compound & space group & functional & result \\
\hline
monoclinic Pb$_{2}$CdPuO$_{6}$ & #12 & r²SCAN & energy above hull (E$_{hull}$) 48 meV/atom; cohesive energy of the solid 4.54 eV atom⁻¹; volumetric mass density 9.28 g/cm3; heat of formation with spin-orbit effects included -1.831 eV atom⁻¹ \\
K3Na4Si3(BF4)F18 & Imm2 & r²SCAN & energy above hull (E$_{hull}$) 0.0 meV/atom; cohesive energy of the solid 4.75 eV atom⁻¹; volumetric mass density 2.81 g/cm3 \\